First-principles data

We ran r2SCAN+U on CoGe2F6 (#15) and found that its formation energy relative to the convex hull is 113 meV per atom and its ρ is 3.97 g/cm³.
When Mg30TiVO32 (#123) is calculated with r2SCAN+U, the formation energy relative to the convex hull is 25 meV per atom and the ρ is 3.70 g/cm³.
We ran r2SCAN meta-GGA on Ca10(AsO4)6(CO3) (P1) and found that its formation energy relative to the convex hull is 0.0 meV per atom, its cohesion energy is 5.29 eV/atom and its ρ is 3.69 g/cm³.
When K3PmTb2Se6 (#12) is calculated with r2SCAN+rVV10 (remark: 4f levels left out), the formation energy relative to the convex hull is 1 meV per atom and the ρ is 5.01 g/cm³.
When Ba4Sr2Y3Sb3O18 (P1) is calculated with r2SCAN meta-GGA, the formation energy relative to the convex hull is 12 meV per atom, the cohesion energy is 5.70 eV/atom, the ρ is 6.19 g/cm³ and the formation enthalpy with spin-orbit coupling is -2.934 eV/atom.
When FrCuNpTe3 (#63) is calculated with r2SCAN+rVV10, the formation energy relative to the convex hull is 0.0 meV per atom, the ρ is 7.09 g/cm³ and the formation enthalpy with spin-orbit coupling is -0.975 eV/atom.
We ran r2SCAN meta-GGA on SrAlSnH (P3m1) and found that its formation energy relative to the convex hull is 0.0 meV per atom, its cohesion energy is 3.29 eV/atom, its ρ is 4.34 g/cm³ and its formation enthalpy with spin-orbit coupling is -0.546 eV/atom.
We ran r2SCAN meta-GGA on SrAg6O4 (#52) and found that its formation energy relative to the convex hull is 2 meV per atom, its cohesion energy is 3.47 eV/atom and its ρ is 7.33 g/cm³.
We ran r2SCAN+U on SrMn2(PO4)2 (#148) and found that its formation energy relative to the convex hull is 36 meV per atom and its ρ is 4.21 g/cm³.
When pseudowollastonite-type strontium metasilicate is calculated with r2SCAN meta-GGA, the formation energy relative to the convex hull is 0.0 meV per atom, the cohesion energy is 6.27 eV/atom and the ρ is 3.65 g/cm³. In the lab, it shows a density of 3.65 g/cm³ (monoclinic).
We ran r2SCAN meta-GGA on FrNpF6 (#148) and found that its formation energy relative to the convex hull is 0.0 meV per atom and its ρ is 5.94 g/cm³.
When Tl2FePu3O12 (#12) is calculated with r2SCAN meta-GGA, the formation energy relative to the convex hull is 139 meV per atom, the cohesion energy is 5.03 eV/atom, the ρ is 7.44 g/cm³ and the formation enthalpy with spin-orbit coupling is -2.171 eV/atom.
We ran r2SCAN+rVV10 on C13H22O2 (#4) and found that its formation energy relative to the convex hull is 109 meV per atom, its cohesion energy is 4.47 eV/atom and its ρ is 1.24 g/cm³.
When Rb2IrCl2F4 (C2/m) is calculated with r2SCAN meta-GGA, the formation energy relative to the convex hull is 32 meV per atom, the cohesion energy is 3.71 eV/atom, the ρ is 4.49 g/cm³ and the formation enthalpy with spin-orbit coupling is -2.092 eV/atom.
When C10H16BrCuN4Se2 (C2/c) is calculated with r2SCAN+rVV10, the formation energy relative to the convex hull is 188 meV per atom, the cohesion energy is 4.34 eV/atom and the ρ is 2.23 g/cm³.
We ran r2SCAN+rVV10 on KTl2PbCl5 (#36) and found that its formation energy relative to the convex hull is 74 meV per atom, its cohesion energy is 3.17 eV/atom, its ρ is 4.80 g/cm³ and its formation enthalpy with spin-orbit coupling is -1.396 eV/atom.
We ran r2SCAN+rVV10 on K4Na2BiSb (#187) and found that its formation energy relative to the convex hull is 1 meV per atom, its cohesion energy is 1.97 eV/atom, its ρ is 2.93 g/cm³ and its formation enthalpy with spin-orbit coupling is -0.549 eV/atom.
When K3As2Br9 (#164) is calculated with r2SCAN+rVV10, the formation energy relative to the convex hull is 10 meV per atom, the cohesion energy is 2.72 eV/atom and the ρ is 3.71 g/cm³.
We ran r2SCAN+U on K2Cu3PdF12 (#5) and found that its formation energy relative to the convex hull is 38 meV per atom and its ρ is 3.62 g/cm³.
When FrScS2 (#166) is calculated with r2SCAN+rVV10, the formation energy relative to the convex hull is 0.0 meV per atom, the ρ is 5.24 g/cm³ and the formation enthalpy with spin-orbit coupling is -1.955 eV/atom.
When Rb2TbYS4 (#10) is calculated with r2SCAN+rVV10 (remark: 4f levels left out), the formation energy relative to the convex hull is 0.0 meV per atom and the ρ is 4.20 g/cm³.
We ran r2SCAN+rVV10 on C16H24MgN2O8 (P-1) and found that its formation energy relative to the convex hull is 176 meV per atom, its cohesion energy is 4.66 eV/atom and its ρ is 1.47 g/cm³.
When ordered GaTe0.25Se0.75 (#186) is calculated with r2SCAN+rVV10, the formation energy relative to the convex hull is 25 meV per atom, the cohesion energy is 3.43 eV/atom, the ρ is 5.15 g/cm³ and the formation enthalpy with spin-orbit coupling is -0.584 eV/atom.
We ran r2SCAN+U on Bi25FeO40 (#195) and found that its formation energy relative to the convex hull is 12 meV per atom, its ρ is 9.12 g/cm³ and its formation enthalpy with spin-orbit coupling is -1.198 eV/atom.